SrMoS4 [I41/amd] was studied in PET-OMAD-S (machine-learned potential), where its lowest optical phonon at the zone centre (negative if imaginary) equals -33.59 cm⁻¹. Within r²SCAN, CuGaI4 [I-4] (at 1.5 GPa) is found to have a lowest optical phonon at the zone centre (negative if imaginary) of 48.38 cm⁻¹.